Calculations on BaNiAl4O8 (Imm2) with PBE+U (remark: another spin order may be lower) yield a magnetic moment of 2.00 μB per formula unit.